Calculated properties

In2S3 [#148], evaluated at temperature T = 300 K by r²SCAN => median heat-carrier MFP 49 nm, median group speed of heat-conducting phonon modes 2.5 km s⁻¹, median lifetime of heat-carrying phonons 16 ps